Calculated properties

## hexagonal InPtCe (#189)
r2SCAN meta-GGA results
one-dimensional rms displacement of Ce atoms at 298 K: 0.088 Å
one-dimensional rms displacement of Pt atoms at 298 K: 0.095 Å
one-dimensional rms displacement of In atoms at 298 K: 0.090 Å

## zinc-blende GeSi (#216), point defect H$_{\mathrm{Ge}}$, in the growth that favours it most
r²SCAN with HSE06 band edges results
formation energy (charge 0, Fermi level at VBM): 3.81 eV
formation energy (charge -1, Fermi level at VBM): 4.34 eV
formation energy (charge -2, Fermi level at VBM): 5.54 eV
formation energy (charge -3, Fermi level at VBM): 6.46 eV

## rhombohedral ScY$_3$Sr$_3$S$_8$ (#166)
r2SCAN meta-GGA results
density of electronic states at ε$_F$: 0.27 per eV per atom

## tetragonal WCrGaO$_6$ (#102)
r²SCAN+U and HSE06 results
largest squared electromechanical coupling factor for thickness-shear vibration: 0.3 %
maximum clamped-film piezoelectric constant e$_{31}$,f: 0.28 C/m²
maximum energy harvesting figure of merit: 0.41 GPa

## orthorhombic PtNiY$_2$Si$_4$ (#38)
r2SCAN meta-GGA results
EFG V$_{zz}$ (Ni): -1.04 ×10²¹ V/m²
quadrupole asymmetry parameter for nickel: 0.17
magnitude of C$_Q$(Ni): 4.07 MHz
max. NQR freq. (Ni): 2.04 MHz

## trigonal CdAgNaSeS (#156), 2 + 2 superlattice
AM05 results
V/N: 22 A^3/atom

## BaBi2F12 (P-1)
r²SCAN+rVV10 results
E$_{exf}$ per unit area: 19.9 meV Å⁻²
energy cost per atom of exfoliating a layer: 32 meV atom⁻¹
depth of the monolayer valence band maximum below the vacuum level: 11.07 eV

## orthorhombic GaGd$_3$O$_6$ (#36)
r2SCAN meta-GGA results
valence-band separation E$_{v1}$ − E$_{v2}$ within the VBM spin channel: 0.00 eV

## orthorhombic NiTaB$_2$ (#62), conduction-band electrons
HSE06+SOC results
Seebeck coefficient at 300 K and a carrier concentration of 1e+18 cm⁻³: 3 μV/K
Seebeck coefficient at 300 K and a carrier concentration of 1e+19 cm⁻³: 3 μV/K
Seebeck coefficient at 300 K and a carrier concentration of 1e+20 cm⁻³: 3 μV/K
Seebeck coefficient at 300 K and a carrier concentration of 1e+21 cm⁻³: 3 μV/K

## monoclinic C$_{17}$H$_{14}$AgClN$_2$O$_5$ (#11)
r²SCAN+rVV10 results
theoretical direct gap E$_g$^dir: 1.59 eV

## Y4NiSn8 (Pmm2)
r2SCAN meta-GGA results
shear modulus of elasticity: 40.4 GPa
modulus of elasticity: 101 GPa
negative ratio of transverse to axial strain: 0.25
density: 6.97 g cm⁻³
bulk modulus: 66.6 GPa
universal elastic anisotropy (A$_U$): 0.27

## orthorhombic InGa$_2$Ca$_2$ (#71)
DFT (PBEsol) results
min. optical phonon freq. at Γ (imag. as negative): 52.15 cm^-1
electron-phonon coupling strength λ: 0.652
300 K electron mean free path: 4.849 nm

## monoclinic VPa$_2$F$_{11}$ (#15)
r2SCAN meta-GGA results
number of electrons in occupied 2p states per F atom: 5.4
E$_F$-referenced center of mass of the occupied F 2p partial DOS: -6.37 eV

## tetragonal AuNi$_5$ (#123)
DFT (PBEsol) results
polycrystalline shear wave velocity: 2.591 km s⁻¹
Debye temperature from elastic wave velocities: 382.6 K

## orthorhombic NiY$_4$Te (#62)
r2SCAN meta-GGA results
magnetization: 0.12 T
spin polarization at E$_F$: 7 %

## rock-salt barium telluride (#225), point defect Sm$_{\mathrm{Ba}}$, in the growth that favours it most
r²SCAN+rVV10 with HSE06 band edges results
formation energy (E$_F$ = E$_g$/2): -0.53 eV

## rhombohedral Zn$_7$Se$_2$Te$_5$ (#160)
DFT (PBEsol) results
min. optical phonon freq. at Γ (imag. as negative): 24.41 cm^-1

## tetragonal InAgHf$_2$ (#123)
r²SCAN-L results
near-Fermi-level density of states (DOS, window half-width ≈ 0.2 eV): 0.778 states/eV per atom
average v$_F$: 3.858 10⁵ m/s

## IrGa4Al (I4/mcm)
r2SCAN meta-GGA results
Ir–Al nearest-neighbor distance: 2.40 Å
Ir–Ga nearest-neighbor distance: 2.67 Å

## Sr8GaAl2 (C2/m)
r2SCAN meta-GGA results
EFG V$_{zz}$ (Ga): 2.93 ×10²¹ V/m²
magnitude of C$_Q$(Ga): 12.1 MHz
max. NQR freq. (Ga): 6.10 MHz
EFG V$_{zz}$ (Al): -1.44 ×10²¹ V/m²
quadrupole asymmetry parameter for aluminum: 0.73

## orthorhombic Rh$_5$W (#38)
r2SCAN meta-GGA results
unscreened Drude plasma energy: 5.46 eV
minimum unscreened ħω_p over polarizations: 3.44 eV
lowest plasmon energy: 9.99 eV
plasmonic FOM (−Re ε/Im ε) at 633 nm: 0.25
fraction of incident sunlight absorbed by an opaque specimen: 28 %
T$_{lum}$ (film thickness 10 nm): 9 %

## ZrW2O8 (C2/c)
HSE06 hybrid DFT results
theoretical direct gap E$_g$^dir: 4.85 eV
lab value: ZrW2O8 (P213): band gap 4.0 eV (powder)

## In$_{0.6875}$Al$_{0.3125}$As$_{0.875}$P$_{0.125}$/In$_{0.875}$Ga$_{0.125}$As$_{0.125}$P$_{0.875}$ heterojunction, coherently strained to (001)-oriented InP
HSE06+SOC results
barrier height for electrons going from In$_{0.6875}$Al$_{0.3125}$As$_{0.875}$P$_{0.125}$ to In$_{0.875}$Ga$_{0.125}$As$_{0.125}$P$_{0.875}$: -0.064 eV
barrier height for holes going from In$_{0.6875}$Al$_{0.3125}$As$_{0.875}$P$_{0.125}$ to In$_{0.875}$Ga$_{0.125}$As$_{0.125}$P$_{0.875}$: 0.190 eV
theoretical energy gap of In$_{0.6875}$Al$_{0.3125}$As$_{0.875}$P$_{0.125}$: 1.113 eV
theoretical energy gap of In$_{0.875}$Ga$_{0.125}$As$_{0.125}$P$_{0.875}$: 1.239 eV

## hexagonal GaSr$_3$N$_3$ (#176)
HSE06 hybrid DFT results
theoretical band gap: 1.4 eV

## tetragonal Sn$_2$NbTa$_5$ (#115)
r2SCAN meta-GGA results
elastic stiffness constant C$_{11}$: 306 GPa
elastic stiffness constant C$_{12}$: 136 GPa
elastic stiffness constant C$_{13}$: 127 GPa
elastic stiffness constant C$_{33}$: 298 GPa
elastic stiffness constant C$_{44}$: 21.1 GPa
elastic stiffness constant C$_{66}$: 23.8 GPa

## orthorhombic BaI$_2$(101) on a cubic CdS(110) substrate
r²SCAN+rVV10 results
work of separation (WoS): 0.42 J/m^2
shortest nearest-neighbour distance across the interface: 2.93 Å
potential step due to the interface dipole: -0.70 eV

## monoclinic Rh$_2$Y$_3$La$_2$ (#12)
r2SCAN meta-GGA results
shear modulus of elasticity: 22.4 GPa
modulus of elasticity: 57.5 GPa
negative ratio of transverse to axial strain: 0.28
density: 6.30 g cm⁻³
bulk modulus: 44.0 GPa
universal elastic anisotropy (A$_U$): 0.18

## Ca2Au4In3 (Cmce)
r2SCAN meta-GGA results
ρλ product along the least favorable axis: 19.5 ×10⁻¹⁶ Ω m²

## Ti4GaN2 (Cmcm)
r2SCAN meta-GGA results
ħΩ_p: 3.1 eV
⟨v_F²⟩^(1/2): 0.31 ×10⁶ m/s
sum of the spin-up and spin-down DOS at the Fermi energy: 0.45 per eV per atom
λ$_{ep}$: 0.31
λ$_{tr}$: 0.34
λ$_{tr}$-weighted median phonon energy: 31 meV

## tetragonal Nb$_4$BSi (#124), point defect W$_{\mathrm{Nb}}$, 1 in 16
optB88-vdW results
remark: doubtful: the cells may differ in a second way, such as a distortion that only some of them made, so their differences needn't come from the stated change
near-Fermi-level density of states (DOS, window half-width ≈ 0.4 eV): 0.513 states/eV per atom

## orthorhombic Ag$_2$SrGeS$_4$ (#23)
r2SCAN meta-GGA results
highest phonon frequency ω$_{max}$: 408 cm^-1
highest zone-centre LO frequency: 408 cm^-1
average phonon wavenumber: 171 cm^-1
Debye temperature from the mean lattice vibrational frequency: 328 K
maximum phonon gap: 76 cm^-1
ZPVE: 31.8 meV atom⁻¹

## monoclinic cobalt diarsenide
r²SCAN+SOC results
remark: The undoped crystal's own electrons and holes change the coefficient by 10 μV/K or more up to 10¹⁸ per cm³ at 300 K, up to 10²⁰ at 600 K and up to 10²⁰ at 900 K, and the second set's often at heavier doping and lower temperature too. Those values, of which some even have their sign reversed, hang on the gap, and on giving electrons and holes the same relaxation time. r2SCAN usually makes a gap too narrow. HSE06 gives these bands a gap of 0.28 eV
smallest principal value of intrinsic σ/τ at 300 K: 0.025 ×10¹⁸ per Ω m s
smallest principal value of intrinsic σ/τ at 600 K: 0.85 ×10¹⁸ per Ω m s
smallest principal value of intrinsic σ/τ at 900 K: 3.3 ×10¹⁸ per Ω m s